First-principles data

Q: What does r²SCAN give for WNiB₂ (Pnma, #62)?
A: The phonon-limited resistivity at 300 K along the best direction in r2SCAN is 21.84 μΩ cm, the ratio of the highest to the lowest resistivity by direction in r2SCAN is 1.43, the phonon-limited resistivity at 77 K by Ziman's formula in r2SCAN is 3.57 μΩ cm, the rise of the phonon-limited resistivity with temperature at 300 K in r2SCAN is 0.400 % per K, the Drude lifetime of the electrons at 300 K in r2SCAN is 17.2 fs and the plasma energy in r2SCAN is 3.36 eV.